First-principles data

Calculations on orthorhombic Nb1 Ta2 (space group Fmmm) with linear response in LDA yield a largest Stoner factor of 0.42.